Computed values

[r²SCAN] Pd3RhB2 (space group Pm, #6): absorption of a small sphere in water (400 to 700 nm) = 19 μm²/μm³, absorption of a small sphere in water (700 to 1350 nm) = 6.5 μm²/μm³
[r²SCAN+D3(BJ)] LaSbO4 (space group I4_1/a, #88): lowest optical phonon at the zone centre (negative if imaginary) = 84.31 cm⁻¹, mean electronic relative permittivity = 4.042, long-wavelength refractive index (mean over directions) = 2.010, birefringence (extraordinary less ordinary index) = -0.020